First-principles data

r²SCAN with spin–orbit coupling predicts that positive charge carriers (holes) in AgBi2ClS3 (P21/m) (remark: The undoped crystal's own electrons and holes change the coefficient by 10 μV/K or more up to 10¹⁸ per cm³ at 600 K and up to 10¹⁹ at 900 K, and the second set's often at heavier doping and lower temperature too. Those values hang on the gap, and on giving electrons and holes the same relaxation time. r2SCAN usually makes a gap too narrow. HSE06 gives these bands a gap of 1.16 eV) has a (PF/τ)_max (300 K) of 34 ×10¹⁰ W/(m K² s), a (PF/τ)_max (600 K) of 68 ×10¹⁰ W/(m K² s) and a (PF/τ)_max (900 K) of 91 ×10¹⁰ W/(m K² s). r²SCAN with spin–orbit coupling gives negative charge carriers (e⁻) in CuSScSrTe2 (Cmcm) (remark: The undoped crystal's own electrons and holes change the coefficient by 10 μV/K or more up to 10¹⁸ per cm³ at 600 K and up to 10¹⁹ at 900 K, and the second set's often at heavier doping and lower temperature too. Those values hang on the gap, and on giving electrons and holes the same relaxation time. r2SCAN usually makes a gap too narrow. HSE06 gives these bands a gap of 0.90 eV) a (PF/τ)_max (300 K) of 3.3 ×10¹⁰ W/(m K² s), a (PF/τ)_max (600 K) of 10 ×10¹⁰ W/(m K² s) and a (PF/τ)_max (900 K) of 19 ×10¹⁰ W/(m K² s). r²SCAN with spin–orbit coupling gives negative charge carriers (e⁻) in monoclinic B12H12Na2 a (PF/τ)_max (300 K) of 3.0 ×10¹⁰ W/(m K² s), a (PF/τ)_max (600 K) of 8.5 ×10¹⁰ W/(m K² s) and a (PF/τ)_max (900 K) of 15 ×10¹⁰ W/(m K² s). HSE06 with spin–orbit coupling predicts that negative charge carriers (e⁻) in AlGaMgS4 (I-4) has a (PF/τ)_max (300 K, abs(S) ≥ 100 μV/K) of 2.2 ×10¹⁰ W/(m K² s) and a (PF/τ)_max (600 K, abs(S) ≥ 100 μV/K) of 30 ×10¹⁰ W/(m K² s).